First-principles data

| Crystal | Symmetry | System | Functional | Remark | Result |
|---|---|---|---|---|---|
| Im-3m Na(100) on P42/mnm MgF2(100), fit 4 | - | - | r²SCAN+rVV10 | - | shortest distance across 2.22 Å; interface dipole -0.432 eV |
| TaCeO₄ | I4₁/a, No. 88 | - | HSE06 | - | theoretical band gap 3.80 eV |
| FeV | I4/mcm, No. 140 | - | r²SCAN | - | density 7.00 g/cm³; energy above competing phases 357 meV/atom; cohesive energy 4.42 eV/atom; states at Fermi level 0.79 per eV per atom |
| MoV₄Nb | F4̄3m, No. 216 | - | r²SCAN | - | bulk modulus 213 GPa |
| InPd₂La₂ | P4/mbm, No. 127 | (100) slab, outermost layer a half layer of In, subsurface Pd | r²SCAN | - | surface energy 1.07 J/m² |
| Al₂InAs₂Sb | Pm, No. 6 | - | SevenNet-0+D3(BJ) (machine-learned potential) | - | lowest optical phonon at the zone centre (negative if imaginary) 30.08 cm⁻¹ |
| AgAlO2 | Pna21 | Al vacancy | HSE06 | - | transition level above valence band (0/-1) 1.07 eV; transition level below conduction band (0/-1) 1.32 eV; transition level above valence band (-1/-2) 1.65 eV; transition level below conduction band (-1/-2) 0.74 eV |
| Ti₅CO₂N₂ | R3̄m, No. 166 | - | r²SCAN | - | field gradient Vzz (C) 0.34 ×10²¹ V/m²; field gradient's asymmetry (C) 0.00; field gradient Vzz (O) -0.15 ×10²¹ V/m²; field gradient's asymmetry (O) 0.00; quadrupole coupling size (O) 0.092 MHz; highest NQR line (O) 0.028 MHz |
| VSnCaO₅ | C2/c, No. 15 | - | r²SCAN+U shifted to the HSE06 gap | - | refractive index at long wavelengths 1.92; electronic permittivity 3.70; refractive index at 589 nm 1.97; birefringence at long wavelengths 0.098; birefringence at 589 nm 0.107; Abbe number 23 |
| Na3VBr6 | C2 | - | PET-OMat-S (machine-learned potential) | - | shear modulus (Hill average) 4.65 GPa; Young's modulus (Hill average) 11.91 GPa; Poisson's ratio (Hill average) 0.280; longitudinal speed of sound in a polycrystal 2.173 km/s; transverse speed of sound in a polycrystal 1.201 km/s; elastic Debye temperature 127.0 K |
| amorphous In7Se69Te24 | - | - | r²SCAN+rVV10 | a learned potential made the glass; this method failed its lab check; its conductivities tend to be low | Allen-Feldman thermal conductivity (100 K) 0.128 W/(m K); Allen-Feldman thermal conductivity (150 K) 0.134 W/(m K); Allen-Feldman thermal conductivity (200 K) 0.136 W/(m K); Allen-Feldman thermal conductivity (250 K) 0.137 W/(m K); Allen-Feldman thermal conductivity (400 K) 0.138 W/(m K); Allen-Feldman thermal conductivity (500 K) 0.138 W/(m K) |
| SrRu2Si2 | I4/mmm | - | vdW-DF2 | - | volume 20.0 Å³ per atom |